Task: estimate the PBEsol result for AlPtTiLi (F-43m, #216).
Answer: V/N 14 Å³/atom

Q: What does r2SCAN give for Nb5W (Cmmm)?
A: The V/N is 18 Å³/atom.

Q: What does r2SCAN give for Hf6FeCo5 (Immm)?
A: The V/N is 16 Å³/atom.

Task: estimate the HSE06 result for NaBTiO4 (I-4, #82).
Answer: V/N 13 Å³/atom

Task: estimate the rVV10 result for Cr2VS6 (P-31m, #162).
Answer: V/N 18 Å³/atom

Q: What does r2SCAN give for V2TiO7 (Pa-3, #205)?
A: The V/N is 16 Å³/atom.

Q: What does r2SCAN give for ordered Hg0.8Cd0.2F2 (I4/m, #87)?
A: The V/N is 14 Å³/atom.

Task: estimate the r2SCAN result for Ir3Mg2Sb (P-3m1, #164).
Answer: V/N 15 Å³/atom

Task: estimate the PBEsol result for In2MgSeSTe2 (Cm, #8).
Answer: V/N 30 Å³/atom

Task: estimate the PBEsol result for NbTiSr2O6 (I4/m, #87).
Answer: V/N 12 Å³/atom

Task: estimate the PET-OMat-S (machine-learned potential) result for Pd2Ir (I4/mmm, #139).
Answer: V/N 15 Å³/atom

Task: estimate the MACE-MPA-0 (machine-learned potential) result for ZnGeSbAs (I212121, #24).
Answer: V/N 26 Å³/atom

Q: What does r2SCAN give for La2SrO4 (Fd-3m, #227)?
A: The V/N is 20 Å³/atom.

Task: estimate the r2SCAN+rVV10 result for ScCuSrTe3 (P21/m, #11).
Answer: V/N 28 Å³/atom

Task: estimate the r2SCAN+rVV10 result for MnAu4Se4 (I-42m, #121).
Answer: V/N 23 Å³/atom

Task: estimate the r2SCAN result for a statistically disordered mixed crystal of NbxY1−xB2 (x = 0.75) (P6/mmm, #191).
Answer: V/N 10 Å³/atom